DFT results

Q: What does r2SCAN+rVV10 give for ordered RhAs0.8P0.2 (Pmc21)?
A: The unit-cell volume (40 atoms) is 605.2 Å³ and the volume per atom is 15.13 Å³.

Task: estimate the HSE06 hybrid DFT result for CsRbNa2Cu2P2 (Pm).
Answer: cell volume 223.4 Å³ and number of formula units Z 1

Q: What does PET-MAD-S 1.6 (machine-learned potential) give for LiB6C (Amm2)?
A: The volume of the conventional unit cell (32 atoms) is 237.4 Å³.

Q: What does DFT (PBEsol) give for HfVSb (I4/mmm)?
A: The unit-cell volume is 224.7 Å³ and the number of formula units Z is 4.

Task: estimate the DFT (PBEsol) result for AuGa2La (R-3m).
Answer: unit cell volume (hexagonal axes, 12 atoms) 257.3 Å³

Task: estimate the rigid-ion Morse (force field) result for forsterite (magnesium orthosilicate).
Answer: cell volume V (Z = 4) 296.4 Å³

Task: estimate the DFT (PBEsol) result for Mg3O7Zr2 (Cmc21).
Answer: volume of the unit cell (Z = 4) 542.9 Å³

Q: What does r2SCAN meta-GGA give for WSO2 (Cmmm)?
A: The cell volume is 440.5 Å³ and the number of formula units Z is 6.

Q: What does r2SCAN+rVV10 give for Ba3CdO (I4/mcm)?
A: The conventional cell volume (Z = 4) is 654.6 Å³ and the volume per atom is 32.73 Å³.

Task: estimate the r2SCAN meta-GGA result for Ag3GaO8P2 (C2/m).
Answer: unit cell volume (Z = 2) 330.4 Å³

Q: What does r2SCAN+rVV10 give for CuPt4Sb3 (P4/mmm)?
A: The unit cell volume (Z = 1) is 173.3 Å³.

Q: What does PET-OMAD-S (machine-learned potential) give for Ca4Mg (I4/m)?
A: The unit cell volume (Z = 2) is 364.3 Å³.

Task: estimate the r2SCAN0 result for Ba2HgP2 (I4/mmm).
Answer: cell volume V (10 atoms) 354.8 Å³

Q: What does DFT-LDA give for CoReAs2 (P63/mmc)?
A: The volume of the unit cell is 115.4 Å³ and the number of atoms in the cell is 8.

Task: estimate the BEEF-vdW result for wurtzite GaN (P63mc).
Answer: cell volume V (Z = 2) 47.60 Å³

Q: What does DFT (PBE) give for Li5Na3Se4 (P-43m)?
A: The unit-cell volume is 258.8 Å³ and the number of formula units Z is 1.

Task: estimate the r2SCAN+U result for La3TiO6 (Cmc21).
Answer: unit cell volume 646.0 Å³, number of atoms in the cell 40 and volume per atom 16.15 Å³

Task: estimate the r2SCAN meta-GGA result for AuNaO8S2 (P21/c).
Answer: cell volume V 328.6 Å³ and number of formula units Z 2

Q: What does DFT (PBEsol) give for Ga3N2As (P3m1)?
A: The unit-cell volume (12 atoms) is 175.7 Å³ and the volume per atom is 14.64 Å³.

Q: What does r2SCAN meta-GGA give for BeCd5S5Se (Cm)?
A: The cell volume is 573.0 Å³ and the number of formula units Z is 2.

Task: estimate the r2SCAN meta-GGA result for PtPdZnGa (P4mm).
Answer: volume of the unit cell (Z = 1) 57.28 Å³ and volume per atom 14.32 Å³

Task: estimate the revPBE result for I5LaO16V (P21/c).
Answer: volume of the conventional unit cell (Z = 4) 1598 Å³

Task: estimate the HSE12s result for BaLaZn4 (P6/mmm).
Answer: unit-cell volume (Z = 1) 160.3 Å³

Q: What does PET-MAD-S 1.6 (machine-learned potential) give for Al2VZr (I4/mmm)?
A: The unit-cell volume is 134.5 Å³ and the number of atoms in the cell is 8.

Q: What does r2SCAN meta-GGA give for IrMo7 (Pm-3)?
A: The unit cell volume is 124.5 Å³ and the number of formula units Z is 1.

Q: What does DFT (PBEsol) give for In2Te (Fmm2)?
A: The volume of the conventional unit cell is 353.0 Å³, the number of formula units Z is 4 and the volume per atom is 29.41 Å³.

Q: What does MACE-MPA-0 (machine-learned potential) give for NbP2Ta (Pc)?
A: The volume of the conventional unit cell is 124.0 Å³ and the number of formula units Z is 2.

Task: estimate the DFT (PBEsol) result for Ag2HgS2Se2Sn (P1).
Answer: unit cell volume (Z = 2) 409.4 Å³

Task: estimate the r2SCAN meta-GGA result for BrNi2O4Sr (P21/m).
Answer: unit cell volume 256.6 Å³ and number of formula units Z 2

Task: estimate the DFT (PBE) result for BeTe (F-43m).
Answer: cell volume V 182.2 Å³ and number of formula units Z 4

Task: estimate the r2SCAN meta-GGA result for Cd4Se4TeZn (C2).
Answer: volume of the unit cell 575.0 Å³ and number of formula units Z 2

Q: What does r2SCAN meta-GGA give for NbCoIrZn (F-43m)?
A: The unit-cell volume (Z = 4) is 226.7 Å³.